Calculated properties

1. CsLi2Cl3 [Pbcn, No. 60], p-type carriers: r2SCAN with spin–orbit coupling Seebeck coefficient at 900 K and a carrier concentration of 1e+18 cm⁻³ 845 μV K⁻¹, Seebeck coefficient at 900 K and a carrier concentration of 1e+19 cm⁻³ 646 μV K⁻¹, Seebeck coefficient at 900 K and a carrier concentration of 1e+20 cm⁻³ 448 μV K⁻¹, Seebeck coefficient at 900 K and a carrier concentration of 1e+21 cm⁻³ 255 μV K⁻¹
2. Sr5Bi2Te2S6 [P-3m1, No. 164], conduction electrons: r2SCAN with spin–orbit coupling (remark: The undoped crystal's own electrons and holes change the coefficient by 10 μV/K or more up to 10¹⁸ per cm³ at 600 K and up to 10¹⁸ at 900 K, and the second set's often at heavier doping and lower temperature too. Those values hang on the gap, and on giving electrons and holes the same relaxation time. r2SCAN usually makes a gap too narrow. HSE06 gives these bands a gap of 0.61 eV) Seebeck coefficient at 900 K and a carrier concentration of 1e+18 cm⁻³ -253 μV K⁻¹, Seebeck coefficient at 900 K and a carrier concentration of 1e+19 cm⁻³ -226 μV K⁻¹, Seebeck coefficient at 900 K and a carrier concentration of 1e+20 cm⁻³ -100 μV K⁻¹
3. α-Ga4GeO8 [C2/m, No. 12], p-type carriers: HSE06 with spin–orbit coupling (remark: The holes are so heavy that they may hop rather than move in bands, which the calculation assumes) Seebeck coefficient at 900 K and a carrier concentration of 1e+18 cm⁻³ 819 μV K⁻¹, Seebeck coefficient at 900 K and a carrier concentration of 1e+19 cm⁻³ 621 μV K⁻¹, Seebeck coefficient at 900 K and a carrier concentration of 1e+20 cm⁻³ 423 μV K⁻¹, Seebeck coefficient at 900 K and a carrier concentration of 1e+21 cm⁻³ 228 μV K⁻¹
4. WSeS (tungsten sulfide selenide) [P-6m2, No. 187], conduction electrons: r2SCAN with spin–orbit coupling (remark: The undoped crystal's own electrons and holes change the coefficient by 10 μV/K or more up to 10¹⁹ per cm³ at 900 K, and the second set's often at heavier doping and lower temperature too. Those values hang on the gap, and on giving electrons and holes the same relaxation time. r2SCAN usually makes a gap too narrow. HSE06 gives these bands a gap of 0.98 eV) Seebeck coefficient at 900 K and a carrier concentration of 1e+18 cm⁻³ -265 μV K⁻¹, Seebeck coefficient at 900 K and a carrier concentration of 1e+19 cm⁻³ -409 μV K⁻¹, Seebeck coefficient at 900 K and a carrier concentration of 1e+20 cm⁻³ -234 μV K⁻¹, Seebeck coefficient at 900 K and a carrier concentration of 1e+21 cm⁻³ -102 μV K⁻¹
5. CsAu3Se2 [P-3m1, No. 164], conduction electrons: r2SCAN with spin–orbit coupling Seebeck coefficient at 900 K and a carrier concentration of 1e+18 cm⁻³ -683 μV K⁻¹, Seebeck coefficient at 900 K and a carrier concentration of 1e+19 cm⁻³ -485 μV K⁻¹, Seebeck coefficient at 900 K and a carrier concentration of 1e+20 cm⁻³ -291 μV K⁻¹, Seebeck coefficient at 900 K and a carrier concentration of 1e+21 cm⁻³ -123 μV K⁻¹
6. C5H6BiCl4N [Cc, No. 9], conduction electrons: HSE06 with spin–orbit coupling Seebeck coefficient at 900 K and a carrier concentration of 1e+18 cm⁻³ -713 μV K⁻¹, Seebeck coefficient at 900 K and a carrier concentration of 1e+19 cm⁻³ -515 μV K⁻¹, Seebeck coefficient at 900 K and a carrier concentration of 1e+20 cm⁻³ -316 μV K⁻¹, Seebeck coefficient at 900 K and a carrier concentration of 1e+21 cm⁻³ -117 μV K⁻¹
7. BiInSe3 [R3m, No. 160], conduction electrons: r2SCAN with spin–orbit coupling (remark: The undoped crystal's own electrons and holes change the coefficient by 10 μV/K or more up to 10¹⁸ per cm³ at 600 K and up to 10¹⁹ at 900 K, and the second set's often at heavier doping and lower temperature too. Those values hang on the gap, and on giving electrons and holes the same relaxation time. r2SCAN usually makes a gap too narrow. HSE06 gives these bands a gap of 0.64 eV) Seebeck coefficient at 900 K and a carrier concentration of 1e+18 cm⁻³ -151 μV K⁻¹, Seebeck coefficient at 900 K and a carrier concentration of 1e+19 cm⁻³ -333 μV K⁻¹, Seebeck coefficient at 900 K and a carrier concentration of 1e+20 cm⁻³ -206 μV K⁻¹, Seebeck coefficient at 900 K and a carrier concentration of 1e+21 cm⁻³ -106 μV K⁻¹
8. Ag3SbS4 [Pmn2_1, No. 31], p-type carriers: r2SCAN with spin–orbit coupling (remark: The undoped crystal's own electrons and holes change the coefficient by 10 μV/K or more up to 10¹⁸ per cm³ at 600 K and up to 10¹⁹ at 900 K, and the second set's often at heavier doping and lower temperature too. Those values, of which some even have their sign reversed, hang on the gap, and on giving electrons and holes the same relaxation time. r2SCAN usually makes a gap too narrow. HSE06 gives these bands a gap of 1.20 eV) Seebeck coefficient at 900 K and a carrier concentration of 1e+18 cm⁻³ -198 μV K⁻¹, Seebeck coefficient at 900 K and a carrier concentration of 1e+19 cm⁻³ 276 μV K⁻¹, Seebeck coefficient at 900 K and a carrier concentration of 1e+20 cm⁻³ 345 μV K⁻¹, Seebeck coefficient at 900 K and a carrier concentration of 1e+21 cm⁻³ 172 μV K⁻¹
9. SrBr2·H2O [Pnma, No. 62], p-type carriers: HSE06 with spin–orbit coupling Seebeck coefficient at 900 K and a carrier concentration of 1e+18 cm⁻³ 721 μV K⁻¹, Seebeck coefficient at 900 K and a carrier concentration of 1e+19 cm⁻³ 523 μV K⁻¹, Seebeck coefficient at 900 K and a carrier concentration of 1e+20 cm⁻³ 328 μV K⁻¹, Seebeck coefficient at 900 K and a carrier concentration of 1e+21 cm⁻³ 153 μV K⁻¹
10. NdBi2O4I [P4/mmm, No. 123], p-type carriers: r2SCAN with spin–orbit coupling Seebeck coefficient at 900 K and a carrier concentration of 1e+18 cm⁻³ 729 μV K⁻¹, Seebeck coefficient at 900 K and a carrier concentration of 1e+19 cm⁻³ 538 μV K⁻¹, Seebeck coefficient at 900 K and a carrier concentration of 1e+20 cm⁻³ 340 μV K⁻¹, Seebeck coefficient at 900 K and a carrier concentration of 1e+21 cm⁻³ 153 μV K⁻¹
11. Tl2PbCr2O8 [R-3m], electrons: r2SCAN with spin–orbit coupling Seebeck coefficient at 900 K and a carrier concentration of 1e+18 cm⁻³ -714 μV K⁻¹, Seebeck coefficient at 900 K and a carrier concentration of 1e+19 cm⁻³ -516 μV K⁻¹, Seebeck coefficient at 900 K and a carrier concentration of 1e+20 cm⁻³ -319 μV K⁻¹, Seebeck coefficient at 900 K and a carrier concentration of 1e+21 cm⁻³ -138 μV K⁻¹
12. MgHg3Te4 [P-43m, No. 215], p-type carriers: HSE06 with spin–orbit coupling Seebeck coefficient at 900 K and a carrier concentration of 1e+18 cm⁻³ -14 μV K⁻¹, Seebeck coefficient at 900 K and a carrier concentration of 1e+19 cm⁻³ 384 μV K⁻¹, Seebeck coefficient at 900 K and a carrier concentration of 1e+20 cm⁻³ 222 μV K⁻¹, Seebeck coefficient at 900 K and a carrier concentration of 1e+21 cm⁻³ 87 μV K⁻¹
13. Ba2TiO4 (dibarium titanate) [I4/mmm, No. 139], p-type carriers: HSE06 with spin–orbit coupling Seebeck coefficient at 900 K and a carrier concentration of 1e+18 cm⁻³ 800 μV K⁻¹, Seebeck coefficient at 900 K and a carrier concentration of 1e+19 cm⁻³ 602 μV K⁻¹, Seebeck coefficient at 900 K and a carrier concentration of 1e+20 cm⁻³ 404 μV K⁻¹, Seebeck coefficient at 900 K and a carrier concentration of 1e+21 cm⁻³ 213 μV K⁻¹
14. Ag2HgSiO4 [Fmm2, No. 42], conduction electrons: r2SCAN with spin–orbit coupling (remark: The undoped crystal's own electrons and holes change the coefficient by 10 μV/K or more up to 10¹⁹ per cm³ at 300 K, up to 10¹⁹ at 600 K and up to 10²⁰ at 900 K, and the second set's often at heavier doping and lower temperature too. Those values hang on the gap, and on giving electrons and holes the same relaxation time. r2SCAN usually makes a gap too narrow. HSE06 gives these bands a gap of 1.09 eV) Seebeck coefficient at 900 K and a carrier concentration of 1e+18 cm⁻³ -90 μV K⁻¹, Seebeck coefficient at 900 K and a carrier concentration of 1e+19 cm⁻³ -92 μV K⁻¹, Seebeck coefficient at 900 K and a carrier concentration of 1e+20 cm⁻³ -97 μV K⁻¹
15. HgZnTe2 [Cm, No. 8], conduction electrons: r2SCAN with spin–orbit coupling (remark: The undoped crystal's own electrons and holes change the coefficient by 10 μV/K or more up to 10¹⁸ per cm³ at 900 K, and the second set's often at heavier doping and lower temperature too. Those values hang on the gap, and on giving electrons and holes the same relaxation time. r2SCAN usually makes a gap too narrow. HSE06 gives these bands a gap of 0.72 eV) Seebeck coefficient at 900 K and a carrier concentration of 1e+18 cm⁻³ -176 μV K⁻¹, Seebeck coefficient at 900 K and a carrier concentration of 1e+19 cm⁻³ -124 μV K⁻¹
16. Al2GeO4 [Ama2, No. 40], conduction electrons: r2SCAN with spin–orbit coupling Seebeck coefficient at 900 K and a carrier concentration of 1e+18 cm⁻³ -724 μV K⁻¹, Seebeck coefficient at 900 K and a carrier concentration of 1e+19 cm⁻³ -526 μV K⁻¹, Seebeck coefficient at 900 K and a carrier concentration of 1e+20 cm⁻³ -331 μV K⁻¹, Seebeck coefficient at 900 K and a carrier concentration of 1e+21 cm⁻³ -150 μV K⁻¹